First-principles data

Calculations on the (10-10) surface of Mg3Pt2PdGa3 in P-62m (18.1 Å film) with r²SCAN+D3(BJ)-ATM (remark: doubtful: it includes the strain energy of another functional's geometry) yield a surface energy σ of 1.46 J m⁻².
Calculations on the (0 1 0) surface plane of La3NTeSe in P21/m (8.4 Å thick layer) with r²SCAN+SOC (remark: doubtful: it includes the strain energy of another functional's geometry) yield a surface energy σ of 0.85 J m⁻².
Calculations on the (0001) surface plane of Sn3Te2Se in P-3m1 (terminated by a half-occupied layer of Se over Sn) with r²SCAN+rVV10 yield a surface energy σ of 0.41 J m⁻².
Calculations on the (11-20) surface of ZnSe in R3m (4.0 Å film) with DFT (LDA) (remark: doubtful: it includes the strain energy of another functional's geometry) yield a surface energy σ of 0.49 J m⁻². Measurements on ZnSe (F-43m) find a surface energy of 0.6 J/m² ((110) face, fracture energy, fracture experiments).
Calculations on the (0 0 1) surface plane of PrSbTe in P4/nmm (terminated by Te over Pr) with r²SCAN+rVV10 yield a surface energy σ of 0.48 J m⁻².
With hybrid DFT (HSE06), we obtain for the (1 1 1) surface plane of Cs2PoI6 in Fm-3m (20.3 Å thick layer) a surface energy σ of 0.04 J m⁻².
With DFT (r2SCAN), we obtain for the (10-13) surface of wurtzite InP in P63mc a surface energy σ of 0.80 J m⁻². Experiment gives InP (F-43m) a surface energy of 0.86 J/m² (single crystal, (110) face, indentation bend fracture).
Calculations on the (1 0 1) surface plane of Ca2Si3 in Cmcm with DFT (r2SCAN) yield a surface energy σ of 0.63 J m⁻².
With DFT (r2SCAN), we obtain for the (20-21) surface of Ti2SiC in P63/mmc a surface energy σ of 2.12 J m⁻².
Calculations on the (0 1 2) surface plane of NaZnSb2 in Pmmn with r²SCAN+rVV10 yield a surface energy σ of 0.48 J m⁻².
Calculations on the (1 0 -2) surface plane of YCdAsSe in C2/m with r²SCAN+rVV10 yield a surface energy σ of 0.66 J m⁻².
With DFT (r2SCAN), we obtain for the (20-21) surface plane of Hf2SiC in P63/mmc a surface energy σ of 2.07 J m⁻².
Calculations on the (1 0 1) surface plane of La3In2 in Immm with DFT (r2SCAN) (remark: perhaps lowered by a distortion) yield a surface energy σ of 0.89 J m⁻².
With DFT (r2SCAN), we obtain for the (0 1 0) surface plane of Zn3TeS2 in Cc a surface energy σ of 0.36 J m⁻².
Calculations on the (1 0 0) surface plane of half-Heusler TiNiSn (spin-unpolarized) with r²SCAN+rVV10 yield a surface energy σ of 2.28 J m⁻².
With DFT (r2SCAN), we obtain for the (112) surface of Li2WSiN4 in I-4 a surface energy σ of 1.66 J m⁻².
Calculations on the (1 0 3) surface plane of HfFeGaH in P4/nmm with DFT-PBEsol yield a surface energy σ of 1.82 J m⁻².
Calculations on the (103) surface of Ag2BeSnSe4 in I-42m with r²SCAN+rVV10 yield a surface energy σ of 0.52 J m⁻².
Calculations on the (001) surface of Ni3PdSi4 in P21/m (ending in Si over Ni) with DFT (r2SCAN) yield a surface energy σ of 1.68 J m⁻².
With SevenNet-0 (machine-learned potential), we obtain for the (0 0 1) surface plane of Ti6CrGa5 in Immm (12.0 Å thick layer) a surface energy σ of 1.43 J m⁻².
With DFT (r2SCAN), we obtain for the (1 1 1) surface plane of CrB-type TaB a surface energy σ of 3.31 J m⁻².
With MACE-MPA-0 (machine-learned potential), we obtain for the (1 0 0) surface plane of Na2PtSe2 in Cmc21 (5.6 Å thick layer) a surface energy σ of 0.88 J m⁻².
Calculations on the (10-10) surface plane of ScNi5 in P6/mmm with DFT (r2SCAN) yield a surface energy σ of 2.16 J m⁻².
Calculations on the (0001) surface of Hf4Zr8C8S5 in R3m with DFT (r2SCAN) yield a surface energy σ of 0.05 J m⁻².